DFT results

monoclinic Co2Se3 in P21/m, ε_[001] = +1%, uniaxial / PBEsol+DMFT / coefficient of the T-linear term in the electronic heat capacity: 8.460 mJ/(mol K²)
tetragonal NiCo2Pt in P4/mmm / PBEsol+DMFT / coefficient of the T-linear term in the electronic heat capacity: 117.36 mJ/(mol K²)
Ir2CoNi, (100) film, about 7 Å thick / PBEsol+DMFT / coefficient of the T-linear term in the electronic heat capacity: 34.784 mJ/(mol K²)
NbCo8 in I4/mmm / PBEsol+DMFT / coefficient of the T-linear term in the electronic heat capacity: 104.22 mJ/(mol K²)